First-principles data

Within r²SCAN+rVV10, Tl3Re2NBr10 (space group I4/mmm, No. 139) is found to have an in-plane electron effective mass m*ab of 5.6 m_0 and an electron effective mass along c of 2.2 m_0.
Sr2MgRh4Ga3 (space group P-4m2, No. 115) was studied in r2SCAN, where its lightness in the CIE L*a*b* color space equals 80, its a* value equals 1, its CIE 1976 b* coordinate equals 4 and its CIE 1976 a,b chroma equals 4.
Sr4PtZr3O12 (space group P-1, No. 2) was studied in r2SCAN, where its vibrational frequency with the highest IR intensity equals 543 1/cm, its IIR of the strongest band equals 3412 km/mol, its ΣI_IR equals 24295 km/mol and its highest polar LO phonon frequency equals 729 1/cm.
Pt(111) on InTaO4(−111) (wolframite structure) was studied in r²SCAN+rVV10 (remark: this method failed a lab check: a work of adhesion's change between two substrates), where its Young–Dupré contact angle equals 112 °.
Within r²SCAN with HSE06 band edges, an oxygen self-interstitial (O_i) in Zn4O(AsO4)2 (space group P21/c, No. 14) (growth conditions giving the lowest defect formation energy) is found to have an energy of formation for net charge +1 with the electron chemical potential at the VBM of 1.75 eV, an energy of formation for net charge 0 with the electron chemical potential at the VBM of 2.93 eV, an energy of formation for net charge -1 with the electron chemical potential at the VBM of 4.73 eV and an energy of formation for net charge -2 with the electron chemical potential at the VBM of 7.10 eV.
Within HSE06, wolframite-type indium tantalate is found to have an electronic contribution to the dielectric constant of 4.25, an optical refractive index of 2.06, a linear birefringence of 0.074, a reflectivity below the band gap of 0.120 and an electronic polarizability volume of 9.00 Å³ per formula unit.
Within r2SCAN, iron trialuminide (FeAl3) (space group P42/mnm, No. 136) (T = 600 K) is found to have a cutoff frequency for 50% of the phonon heat transport of 84 1/cm and a cutoff frequency for 90% of the phonon heat transport of 237 1/cm.
Within HSE06+SOC, p-type conduction in InGaO2 (space group R-3m, No. 166) is found to have a Seebeck coefficient (1e+18 cm⁻³ doping, 900 K) of 67 μV K⁻¹, a Seebeck coefficient (1e+19 cm⁻³ doping, 900 K) of 77 μV K⁻¹ and a Seebeck coefficient (1e+20 cm⁻³ doping, 900 K) of 81 μV K⁻¹.
LaNi3Al2 (space group P6/mmm, No. 191) was studied in r2SCAN, where its volume-specific absorption cross-section σ_abs/V of a small sphere in H₂O (400–700 nm) equals 19 μm²/μm³ and its volume-specific absorption cross-section σ_abs/V of a small sphere in H₂O (700–1350 nm) equals 5.3 μm²/μm³.
Sulfur on the oxygen site (S_O) in barium peroxide (BaO2) (space group C2/c, No. 15) was studied in r²SCAN with HSE06 band edges (remark: further charges may be stable), where its ZPL energy for electron capture by the +1 charge state equals 3.56 eV, its relaxation energy E_rel (electron capture, initial charge +1) equals 1.16 eV, its average phonon energy ⟨ħω⟩ for electron trapping at a defect of charge +1 equals 71 meV, its classical energy barrier to non-radiative electron capture by the defect in charge state +1 equals 1.25 eV, its Eem (radiative e⁻ capture, initial charge +1) equals 2.41 eV and its photoluminescence linewidth at 300 K for recombination of a conduction-band electron with the defect in charge state +1 equals 0.72 eV.
Within r²SCAN+rVV10 shifted to the HSE06 gap, Rb2HgNpBr6 (space group R-3, No. 148) is found to have a long-wavelength refractive index of 1.97, an electronic contribution to the dielectric constant of 3.89, a real refractive index (589 nm) of 1.19, a long-wavelength Δn of 0.064, a birefringence at 589 nm of 0.675 and an absorption threshold for vertical transitions at α = 1 μm⁻¹ of 1.83 eV.
Within r2SCAN, YLu2Sc3Pd6 (space group Immm) (-0.5% uniaxial strain along [001]) is found to have a DOS near EF (about ±0.4 eV) of 0.599 states/eV per atom, an energy relative to the unstrained structure of 0.147 meV atom⁻¹ and a uniaxial tensile stress (negative in compression) of -0.508 GPa.